Computed values

When tetragonal ZrTiGe₂ [#123] is calculated with vdW-DF-cx, the unit cell volume is 75.46 Å³ and the number of formula units Z is 1. We ran PBEsol on tetragonal Li₂TlBiO₄ [#121] and found that its unit cell volume (Z = 2) is 207.4 Å³. When YHf2NbO8 [I-4m2] is calculated with MACE-MPA-0+D3(BJ) (machine-learned potential), the unit cell volume (Z = 2) is 331.2 Å³. We ran PBE+D3(BJ) on orthorhombic InAl₂As₂Sb [#44] and found that its unit cell volume (Z = 2) is 317.5 Å³. When orthorhombic Ba₃SiI₂ [#70] is calculated with r2SCAN+rVV10, the unit cell volume (96 atoms) is 4163 Å³ and the volume per atom is 43.36 Å³. When monoclinic RaSi(PO₄)₂ [#12] is calculated with r2SCAN, the unit cell volume is 310.6 Å³ and the number of formula units Z is 2. We ran r2SCAN+U on LiCo2O3 [C2/m] and found that its unit cell volume is 207.4 Å³ and its number of formula units Z is 4. When zinc-blende InSb [F-43m] is calculated with PET-MAD-S 1.6 (machine-learned potential), the unit cell volume is 279.8 Å³ and the number of formula units Z is 4. We ran PBE+D4 on rhombohedral Sb₂Se₃ [#166] and found that its unit cell volume (hexagonal axes) is 393.0 Å³, its number of formula units Z is 3 and its volume per atom is 26.20 Å³. We ran MACE-MPA-0 (machine-learned potential) on TiMoMn4 [F-43m] and found that its unit cell volume (24 atoms) is 303.4 Å³. When rhombohedral MgGa₂N₂ [#166] is calculated with r2SCAN, the unit cell volume (hexagonal axes) is 174.3 Å³, the number of atoms in the cell is 15 and the volume per atom is 11.62 Å³. We ran r2SCAN+rVV10 on Na6Cd7S10 [Cm] and found that its unit cell volume is 1068 Å³ and its number of atoms in the cell is 46. When orthorhombic Hf₂SnGeO₈ [#65] is calculated with LDA, the unit cell volume is 275.0 Å³ and the number of formula units Z is 2. We ran rVV10 on trigonal TaW₂S₂Se₄ [#156] and found that its unit cell volume is 192.3 Å³ and its number of atoms in the cell is 9. When Ba4CdSn6 [P-6m2] is calculated with PBE, the unit cell volume (Z = 1) is 410.0 Å³ and the volume per atom is 37.27 Å³. We ran r2SCAN on VSi2 [Cmcm] and found that its unit cell volume is 154.7 Å³, its number of formula units Z is 4 and its volume per atom is 12.89 Å³. We ran r2SCAN on Li2CaBi2 [P-3m1] and found that its unit cell volume is 138.1 Å³, its number of atoms in the cell is 5 and its volume per atom is 27.61 Å³. When tetragonal ordered Hf₀.₇₅Ti₀.₂₅O₂ [#121] is calculated with HISS+SOC, the unit cell volume (24 atoms) is 258.3 Å³. We ran PBEsol on tetragonal Hf₂ZrTi₂N₅ [#139] and found that its unit cell volume is 214.9 Å³ and its number of formula units Z is 2. We ran PBEsol on orthorhombic NbMo₂VSi₄ [#25] and found that its unit cell volume (Z = 1) is 115.1 Å³. When cubic antiperovskite Ca₃SnO is calculated with PET-MAD-S 1.6 (machine-learned potential), the unit cell volume (5 atoms) is 112.0 Å³. When monoclinic La₂PdCu [#11] is calculated with r2SCAN, the unit cell volume is 203.8 Å³ and the number of atoms in the cell is 8. We ran PBEsol on hexagonal MoRh [#187] and found that its unit cell volume (Z = 1) is 28.69 Å³. When NiGe [P4/nmm] is calculated with LAK, the unit cell volume is 53.88 Å³ and the number of formula units Z is 2. When orthorhombic Zr₄TaAl [#38] is calculated with EAM (force field), the unit cell volume (12 atoms) is 262.0 Å³. When tetragonal TiPtAg [#107] is calculated with PBEsol, the unit cell volume (6 atoms) is 94.74 Å³. When monoclinic Sr₄PI₅ [#12] is calculated with r2SCAN+rVV10, the unit cell volume is 806.0 Å³, the number of atoms in the cell is 20 and the volume per atom is 40.30 Å³. When orthorhombic Cs₂Ag₂HfS₄ [#21] is calculated with r2SCAN+rVV10, the unit cell volume (Z = 2) is 512.6 Å³. We ran MACE-MPA-0 (machine-learned potential) on trigonal Nb₂VAu₉ [#164] and found that its unit cell volume (12 atoms) is 217.1 Å³. When monoclinic Hf₃Zr₂Fe₂ [#12] is calculated with r2SCAN, the unit cell volume (Z = 2) is 268.7 Å³ and the volume per atom is 19.19 Å³. When GaInN2 [R-3m] is calculated with PET-OMat-S (machine-learned potential), the unit cell volume (hexagonal axes) is 137.0 Å³, the number of formula units Z is 3 and the volume per atom is 11.42 Å³. We ran MACE-MPA-0+D3(BJ) (machine-learned potential) on monoclinic CuGaCl₄ [#12] and found that its unit cell volume is 268.5 Å³ and its number of atoms in the cell is 12.